## Ti<sub>4</sub>Au<sub>2</sub>SiC<sub>2</sub> [P6<sub>3</sub>/mmc]
DFT-PBEsol results
V/N: 13.5 Å³ per atom

## C-type Sc<sub>2</sub>O<sub>3</sub>, substitutional N impurity at the O site next to a substitutional Al impurity at the Sc site
DFT-HSE06 results
remark: Al_Sc–N_O(+5) can rearrange into a lower defect; the host may rearrange around Al_Sc–N_O(+5)
defect magnetic moment μ in the q = +5 state: 0 μB

## LiAgSnBr4 [Imma]
r²SCAN+rVV10 results
energy above hull (E<sub>hull</sub>): 45 meV/atom
atomisation energy per atom: 2.96 eV per atom
calculated density: 4.58 g/cm³
DFT+SOC formation energy: -0.924 eV per atom

## Fr<sub>2</sub>SeBr<sub>4</sub>Cl<sub>2</sub> [I4/mmm]
r²SCAN+rVV10 shifted to the HSE06 gap results
lowest photon energy with direct absorption coefficient α<sub>dir</sub> ≥ 1 μm⁻¹: 2.96 eV
calculated E<sub>onset</sub> − E<sub>g</sub>: 0.36 eV
lowest photon energy with direct absorption coefficient α<sub>dir</sub> ≥ 10 μm⁻¹: 3.06 eV
direct optical absorption coefficient α at λ = 589 nm: 0.00 per μm
ideal solar cell efficiency η (thickness L = 0.5 μm, direct absorption): 4.3 %

## Sc<sub>12</sub>TiAl<sub>3</sub> intermetallic [P4/mmm]
DFT-r2SCAN results
interstitial electron count per f.u.: 0.80

## YHfGe [I4/mmm]
DFT-r2SCAN results
Y local moment: 0.26 μB
Hf local moment: 0.38 μB
Ge local moment: -0.04 μB

## Fe<sub>6</sub>IrPt<sub>5</sub> intermetallic [Immm]
DFT-r2SCAN results
maximum sphere-projected spin moment: 3.33 μB
min E(other magnetic orders) − min E(altermagnetic orders): -108 meV per magnetic atom

## Ti<sub>2</sub>PdZn<sub>2</sub> intermetallic [Cmmm]
DFT-r2SCAN results
calculated VBM–CBM gap: 0.00 eV

## C<sub>11</sub>H<sub>14</sub>BrNO<sub>3</sub>S [P-1]
r²SCAN+rVV10 results
NN H–N separation: 1.02 Å
NN C–H separation: 1.08 Å
NN C–O separation: 1.22 Å
closest C–C contact distance: 1.39 Å
NN O–S separation: 1.43 Å
NN C–Br separation: 1.90 Å

## Y<sub>4</sub>PdPt<sub>3</sub> intermetallic [Pm], (001) slab, terminated by Pt over Y
DFT-r2SCAN results
electron work function: 3.88 eV

## Rh<sub>4</sub>Ir<sub>4</sub>Pt<sub>5</sub> intermetallic [I4/m]
DFT-r2SCAN results
closest Ir–Ir contact distance: 2.68 Å
closest Rh–Rh contact distance: 2.68 Å
NN Rh–Pt separation: 2.69 Å
closest Pt–Pt contact distance: 2.75 Å

## Zr<sub>3</sub>S (zirconium sulfide) [Cmcm]
DFT-r2SCAN results
plasma frequency: 2.60 eV
√⟨v_F²⟩: 3.20 ×10⁵ m/s
resistivity–mean free path product (ρλ): 24.8 ×10⁻¹⁶ Ω m²
ω<sub>p</sub>,min: 2.49 eV
largest intraband plasma frequency: 2.68 eV
ρλ product along the best axis: 22.8 ×10⁻¹⁶ Ω m²

## amorphous Zr44La22Si20Hf14 oxide
r²SCAN+rVV10 results
remark: a learned potential made the glass
dielectric constant (electronic part): 4.03
ε<sub>static</sub>: 18.8

## CaMn<sub>2</sub>Bi<sub>2</sub> intermetallic [P2<sub>1</sub>/m], (001) slab, terminated by Bi over Mn
DFT-r2SCAN results
electron work function: 4.05 eV

## aluminum magnesium hafnium titanium oxide glass (Al<sub>0.36</sub>Mg<sub>0.29</sub>Hf<sub>0.25</sub>Ti<sub>0.1</sub>O<sub>1.53</sub>)
r²SCAN+rVV10 results
remark: a learned potential made the glass
mass density (ρ): 5.286 g/cm³
modulus of elasticity: 144.706 GPa
mean cation coordination number: 5.323
average bond distance: 1.984 Å
formation energy relative to the pure elements: -3.325 eV per atom

## Na<sub>4</sub>Sc<sub>3</sub>MoO<sub>8</sub> (sodium scandium molybdenum oxide) [R-3m]
r²SCAN+U shifted to the HSE06 gap results
static refractive index n(0): 1.97
high-frequency dielectric constant: 3.88
real part of the complex refractive index at 589 nm: 2.02
birefringence in the long-wavelength limit: 0.140
birefringence at a wavelength of 589 nm: 0.164
Abbe's number: 23

## SrCu2O3 [Cmmm], (101) surface, ending in SrCu2O3 over SrCu2O3
DFT-r2SCAN results
unoccupied surface-state depth (E<sub>c</sub> − E<sub>ss</sub>): 0.48 eV
direction-averaged surface stress (tensile positive): 1.0 N/m

## CdHg<sub>2</sub>Zn<sub>2</sub>Se<sub>5</sub> (cadmium mercury zinc selenide) [I-4m2], (001) in-plane biaxial strain of +1%
DFT-r2SCAN results
lattice parameter a: 4.236 Å
c: 29.75 Å
calculated density: 6.468 g/cm³
average distance from each atom to its closest neighbor: 2.569 Å
shortest Hg nearest-neighbour distance: 2.665 Å
maximum distance from Hg to its first-shell neighbors: 2.667 Å

## junction between ZnS<sub>0.5625</sub>Te<sub>0.4375</sub> and Hg<sub>0.5</sub>Zn<sub>0.5</sub>S on a (001) GaAs substrate
HSE06 + spin-orbit coupling results
conduction-band edge of the second layer above that of the first layer: -1.351 eV
valence-band edge of the first layer above that of the second layer: 0.728 eV
calculated energy gap of the first layer: 2.200 eV
calculated energy gap of the second layer: 1.577 eV

## In<sub>2</sub>SnAs<sub>3</sub> (indium tin arsenide) [Imm2]
r²SCAN+rVV10 results
Fermi-level DOS projected onto In 5s orbitals (per eV per In atom): 0.11
Fermi-level DOS projected onto In 5p orbitals (per eV per In atom): 0.12
Fermi-level DOS projected onto Sn 5s orbitals (per eV per Sn atom): 0.099
Fermi-level DOS projected onto Sn 5p orbitals (per eV per Sn atom): 0.13
Fermi-level DOS projected onto As 4s orbitals (per eV per As atom): 0.042
Fermi-level DOS projected onto As 4p orbitals (per eV per As atom): 0.12

## Ag(111) on C-ended MoC(0001) (tungsten carbide structure)
r²SCAN+rVV10 results
ideal work of separation: 2.87 J/m^2
metal–substrate work of adhesion W<sub>a</sub> (not exceeding 2σ_metal): 2.48 J/m^2
contact angle θ: 0 deg
interface spacing: 1.68 Å

## YSc<sub>2</sub>Ga<sub>2</sub>N<sub>5</sub> (yttrium scandium gallium nitride) [I4/mmm]
PET-OMat-S (machine-learned potential) results
V/N: 11.8 Å³ per atom

## Sr<sub>4</sub>SnN<sub>4</sub> (strontium tin nitride) [P-1]
DFT-HSE06 results
lattice thermal conductivity κ<sub>a</sub> at 300 K (Boltzmann transport, HSE06 hybrid functional): 2.89 W m-1 K-1
κ<sub>L</sub> along b at 300 K (BTE, HSE06): 2.48 W m-1 K-1
HSE06 κ<sub>ph</sub>(300 K) along the crystallographic c axis from the Peierls–Boltzmann equation: 2.41 W m-1 K-1
Λ at κ<sub>cum</sub>/κ<sub>L</sub> = 0.5 (HSE06 phonon BTE, 300 K): 27.2 nm
HSE06-BTE average κ<sub>lat</sub> at 300 K with no isotope scattering: 2.65 W m-1 K-1
four-phonon scattering fraction for heat-carrying phonons at 300 K (BTE, HSE06): 7.9 %

## Mn<sub>2</sub>Al<sub>9</sub> intermetallic [P2<sub>1</sub>/c], double counting: fixed, bands: r2scan, kelvin: 600
r²SCAN+DMFT at 600 K with a fixed double counting results
magnetic-ion PDOS normalized to the total DOS at the poorer DMFT gap edge (0 when the gap is absent or determined by a wide band): 0.00 %

## Pnma K2SO4(010) on Pmmn CrSBr(001)
r²SCAN+rVV10 results
ideal work of separation: 0.21 J/m^2
minimum distance across the interface d<sub>min</sub>: 3.20 Å
dipole-induced potential shift at the interface: 0.07 eV

## pyrite-type NiS<sub>2</sub>, at the r²SCAN equilibrium geometry
r²SCAN0 results
calculated VBM–CBM gap: 3.84 eV
measured: band gap = 0.27 eV

## interface between ZrN and GaAs (110)
r²SCAN with HSE06 band edges results
remark: this method failed a lab check: a barrier's change between two contacts on one III–V crystal; this method failed a lab check: a barrier's change between two nitrides or other such compounds on Si or Ge
Schottky barrier Φ<sub>n</sub>: 0.669 eV
Schottky barrier Φ<sub>p</sub>: 0.556 eV
measured: ZrN on GaAs: Schottky barrier for electrons = 0.92 eV (n-type, after 900 C 10 s anneal, I-V)

## CsTa3O6(SeO3)2 [P-3m1]
DFT-r2SCAN results
remark: has imaginary modes
static dielectric constant ε<sub>0</sub>: 43.5

## AuAg<sub>5</sub>In<sub>2</sub> intermetallic [Pbam]
MS-B86bl results
electronic density of states near the Fermi level (within about 0.4 eV): 0.282 states/eV per atom

## NbSe<sub>2</sub> (0001) [P6<sub>3</sub>/mmc]/Rb<sub>2</sub>ZnCl<sub>4</sub> (001) [Pnma] stack
r²SCAN+rVV10 results
remark: this method failed a lab check: work of separation
ideal work of separation: 0.238 J/m^2

## CsRb2TcCl8 [P2/m]
r²SCAN+rVV10 shifted to the HSE06 gap results
RI at 589 nm (along a): 1.39
n<sub>b</sub>(589 nm): 1.87
refractive index along c* at a wavelength of 589 nm: 1.87

## Al<sub>2</sub>WO<sub>6</sub> (aluminum tungsten oxide) [P-31m]
r²SCAN-L results
V/N: 9.4 Å³ per atom